Calculated properties

According to r2SCAN, hexagonal CaBa₂Br₆ [P6̄2m, no. 189] has a cell volume V (Z = 1) of 283.0 Å³ and a volume per atom of 31.44 Å³.